Calculations on AlN with PBE+D3(BJ) yield an electron effective mass m* of 0.30 m_0.